## Sr2Pt2GaAl (Ibam)
DFT-r2SCAN results
formation energy: -0.90 eV/atom

## Ca4Pt3 (R-3m)
DFT-r2SCAN results
formation energy: -0.90 eV/atom